First-principles data

[r²SCAN] Ti6MoAl5 [Cmmm]: calculated density = 4.49 g/cm³
[HSE06+D3] zinc-blende mercury telluride: calculated density = 8.13 g/cm³, formation energy ΔEcp relative to the most competing phases = -195 meV atom⁻¹; vs experimental value: density = 8.0855 g/cm³ (sphalerite, 298 K, X-ray density)
[r2SCAN+rVV10] amorphous In0.57Hf0.25Zn0.18O1.535 (remark: a learned potential made the glass): mass density (ρ) = 7.38 g/cm³
[r2SCAN+rVV10] tetragonal plutonium monoantimonide (PuSb) [P4/mmm, no. 123] (remark: elastically unstable): calculated density = 11.2 g/cm³; vs experimental value: PuSb (fcc, Fm-3m): density = 9.86 g/cm³
[r2SCAN+rVV10] amorphous In0.41Si0.24Sn0.23Mg0.12O1.675 (remark: a learned potential made the glass): mass density (ρ) = 5.365 g/cm³, Young's modulus of elasticity = 93.834 GPa, avg. CN of cations = 5.218, mean bond distance = 2.017 Å, ΔEf = -2.190 eV/atom
[r²SCAN] tetragonal ScFe4Be8 [I4/mmm, no. 139]: calculated density = 4.38 g/cm³, formation energy ΔEcp relative to the most competing phases = 60 meV atom⁻¹, cohesion energy = 4.24 eV/atom, electronic DOS g(EF) = 0.40 per eV per atom
[r2SCAN+rVV10] hexagonal scandium bromide (ScBr3) [P6_3/mcm, no. 193]: calculated density = 3.79 g/cm³, formation energy ΔEcp relative to the most competing phases = 61 meV atom⁻¹, cohesion energy = 4.06 eV/atom; vs experimental value: ScBr3 (R-3): density = 3.914 g/cm³, cohesive energy = 3.68 eV per atom (heats of formation)
[r2SCAN+rVV10] hexagonal YPt2Sn [P6_3/mmc, no. 194]: calculated density = 12.46 g/cm³, formation energy ΔEcp relative to the most competing phases = -32 meV atom⁻¹, cohesion energy = 6.10 eV/atom, electronic DOS g(EF) = 0.44 per eV per atom
[r2SCAN+rVV10] amorphous Ge33Se51Te16 (remark: a learned potential made the glass): mass density (ρ) = 4.53 g/cm³
[r2SCAN+rVV10] amorphous Si72Al28 oxide (remark: a learned potential made the glass): mass density (ρ) = 2.383 g/cm³, Young's modulus of elasticity = 74.742 GPa, avg. CN of cations = 4.028, mean bond distance = 1.659 Å, ΔEf = -2.996 eV/atom
[r2SCAN+rVV10] rhombohedral Be5Se4S [R3m, no. 160]: calculated density = 3.95 g/cm³, formation energy ΔEcp relative to the most competing phases = 11 meV atom⁻¹, cohesion energy = 4.32 eV/atom
[r²SCAN] iridarsenite (iridium diarsenide): calculated density = 10.73 g/cm³, formation energy ΔEcp relative to the most competing phases = -115 meV atom⁻¹, cohesion energy = 4.84 eV/atom; vs experimental value: density = 10.9 g/cm³ (iridarsenite, calculated from X-ray cell)